Computed values

Cs<sub>4</sub>HgP<sub>2</sub> (R-3m)
functional: GGA-PBE
unit cell volume (hexagonal axes): 973.8 Å³
number of atoms in the cell: 21

HgSbAs (R3m)
functional: r²SCAN+rVV10
unit cell volume (hexagonal axes, Z = 3): 258.5 Å³

Ba<sub>3</sub>Ga<sub>3</sub>N<sub>5</sub> (C2/c)
functional: r²SCAN+rVV10
unit cell volume (88 atoms): 1513 Å³

Ag<sub>2</sub>Tl (Cm)
functional: r²SCAN
unit cell volume (Z = 4): 253.6 Å³
volume per atom: 21.14 Å³

trigonal Zn2EuSb2 (#164)
functional: MACE-MPA-0 (machine-learned potential)
unit cell volume: 134.1 Å³
number of formula units Z: 1
volume per atom: 26.82 Å³

Cs<sub>2</sub>SO<sub>3</sub> (P-3m1)
functional: r²SCAN
unit cell volume (12 atoms): 283.6 Å³

bcc Nb
functional: GGA-PBE
unit cell volume (2 atoms): 36.19 Å³

ordered HgS<sub>0.25</sub>Te<sub>0.75</sub> (P3m1)
functional: PBEsol+D3(BJ)
unit cell volume: 248.7 Å³
number of atoms in the cell: 8

RuRh (P-3m1)
functional: GGA-PBEsol
unit cell volume (4 atoms): 53.71 Å³
volume per atom: 13.43 Å³

K4BrCl3 (Imm2)
functional: r²SCAN
unit cell volume: 642.4 Å³
number of formula units Z: 2

Ti2NbB2 (P4/mbm)
functional: GGA-PBEsol
unit cell volume (Z = 2): 117.5 Å³

Zr<sub>2</sub>SnGeO<sub>8</sub> (I-42m)
functional: MACE-MPA-0 (machine-learned potential)
unit cell volume: 270.5 Å³
number of formula units Z: 2
volume per atom: 11.27 Å³

Ti<sub>2</sub>VSnSe<sub>8</sub> (P-3m1)
functional: PBE+D3(BJ)
unit cell volume: 258.1 Å³
number of atoms in the cell: 12

C15 TaCo<sub>2</sub> (Fd-3m)
functional: r²SCAN
unit cell volume (Z = 8): 308.4 Å³
volume per atom: 12.85 Å³

Nb<sub>3</sub>MoO<sub>8</sub> (C222)
functional: GGA-PBEsol
unit cell volume (24 atoms): 274.3 Å³

Ti<sub>2</sub>VCu<sub>3</sub> (P3m1)
functional: AM05
unit cell volume (Z = 1): 79.29 Å³

CsNaCr2As2 (P4/nmm)
functional: r²SCAN
unit cell volume: 363.1 Å³
number of formula units Z: 2
volume per atom: 30.26 Å³

TiTa3Co7Cu (P3m1)
functional: PET-OMat-S (machine-learned potential)
unit cell volume (12 atoms): 152.3 Å³

InGaN2 (P-4m2)
functional: SevenNet-0 (machine-learned potential)
unit cell volume: 55.34 Å³
number of atoms in the cell: 4
volume per atom: 13.84 Å³

Cd2Zn3S3Te2 (R3m)
functional: Stillinger-Weber (force field)
unit cell volume (hexagonal axes, 30 atoms): 749.5 Å³

Th<sub>2</sub>NAsO (P2/m)
functional: SevenNet-l3i5 (machine-learned potential)
unit cell volume: 200.3 Å³
number of atoms in the cell: 10

Fe<sub>6</sub>InPb<sub>5</sub> (Imm2)
functional: PET-OMat-S (machine-learned potential)
unit cell volume: 474.9 Å³
number of formula units Z: 2

NiAs-type AlAs (P6<sub>3</sub>/mmc)
functional: r²SCAN
unit cell volume: 72.29 Å³
number of formula units Z: 2
volume per atom: 18.07 Å³

Ba3FeWN5 (C2/c)
functional: r²SCAN
unit cell volume: 1482 Å³
number of atoms in the cell: 80
volume per atom: 18.53 Å³

HfZrZn2 (Fm-3m)
functional: r²SCAN
unit cell volume (16 atoms): 287.8 Å³

BaSrPb<sub>2</sub>O<sub>6</sub> (Pmc2<sub>1</sub>)
functional: r²SCAN
unit cell volume: 306.2 Å³
number of formula units Z: 2
volume per atom: 15.31 Å³

YAu (Cmcm)
functional: r²SCAN+SOC
unit cell volume (Z = 4): 189.0 Å³

MgCd<sub>3</sub>Hf<sub>4</sub>Bi<sub>4</sub> (Amm2)
functional: PET-OMat-S (machine-learned potential)
unit cell volume (24 atoms): 607.3 Å³

Pt<sub>6</sub>CdAg<sub>3</sub> (Pm)
functional: HSE12s
unit cell volume: 159.5 Å³
number of formula units Z: 1

Ca<sub>7</sub>Pd<sub>8</sub>InTe<sub>8</sub>O<sub>48</sub> (P1)
functional: r²SCANh
unit cell volume (72 atoms): 911.5 Å³

InGa<sub>3</sub>As<sub>2</sub>Sb<sub>2</sub> (Amm2)
functional: GGA-PBE
unit cell volume: 453.6 Å³
number of formula units Z: 2
volume per atom: 28.35 Å³

VPbO2 (R-3m)
functional: MACE-MPA-0 (machine-learned potential)
unit cell volume (hexagonal axes, Z = 3): 180.5 Å³